| Formula | Symmetry | Functional | Vacuum-level shift from one side of a freestanding layer to the other [eV] |
|---|---|---|---|
| Lu(OH)2Br | #11 | r2SCAN+D4 | 0.00 |
| FeOCl-type zirconium chloronitride | - | rev-vdW-DF2 | 0.00 |